Simulation summary

## Sc4BiSbN (Cmcm, no. 63)
r²SCAN results
energy above the ground-state hull: 64 meV atom⁻¹
E_coh: 4.86 eV per atom
DOS(E_F): 0.68 per eV per atom
band value of the electronic specific heat coefficient: 11.20 mJ/(mol K²)
ρ: 6.05 g cm⁻³
DFT+SOC formation energy: -1.173 eV per atom

## Sc5MgCu6 (Immm, no. 71)
r²SCAN results
energy above the ground-state hull: 13 meV atom⁻¹
E_coh: 4.00 eV per atom
DOS(E_F): 0.65 per eV per atom
band value of the electronic specific heat coefficient: 18.4 mJ/(mol K²)
ρ: 5.22 g cm⁻³

## MnRhAu2 (I-4m2, no. 119)
r²SCAN results
energy above the ground-state hull: 43 meV atom⁻¹
E_coh: 4.07 eV per atom
DOS(E_F): 0.58 per eV per atom
band value of the electronic specific heat coefficient: 5.48 mJ/(mol K²)
ρ: 14.49 g cm⁻³
DFT+SOC formation energy: -0.212 eV per atom

## ScCoRhSn (F-43m, no. 216)
r²SCAN results
energy above the ground-state hull: 15 meV atom⁻¹
E_coh: 5.03 eV per atom
DOS(E_F): 0.28 per eV per atom
band value of the electronic specific heat coefficient: 2.64 mJ/(mol K²)
ρ: 8.50 g cm⁻³
DFT+SOC formation energy: -0.665 eV per atom

## NbNi9Sb2 (P4/mmm, no. 123)
r²SCAN results
energy above the ground-state hull: 35 meV atom⁻¹
E_coh: 4.59 eV per atom
DOS(E_F): 0.47 per eV per atom
band value of the electronic specific heat coefficient: 13.4 mJ/(mol K²)
ρ: 9.61 g cm⁻³
DFT+SOC formation energy: -0.141 eV per atom

## BaSr3Ir (Cmcm, no. 63)
r²SCAN+rVV10 results
energy above the ground-state hull: 26 meV atom⁻¹
E_coh: 3.27 eV per atom
DOS(E_F): 0.62 per eV per atom
band value of the electronic specific heat coefficient: 7.35 mJ/(mol K²)
ρ: 4.31 g cm⁻³
DFT+SOC formation energy: -0.109 eV per atom

## YMgZn5 (Pnma, no. 62)
r²SCAN results
energy above the ground-state hull: 0.0 meV atom⁻¹
E_coh: 2.20 eV per atom
DOS(E_F): 0.34 per eV per atom
band value of the electronic specific heat coefficient: 5.60 mJ/(mol K²)
ρ: 6.16 g cm⁻³

## Sc6CoSe2 (P-62m, no. 189)
r²SCAN results
energy above the ground-state hull: 61 meV atom⁻¹
E_coh: 4.60 eV per atom
DOS(E_F): 0.55 per eV per atom
band value of the electronic specific heat coefficient: 11.61 mJ/(mol K²)
ρ: 4.58 g cm⁻³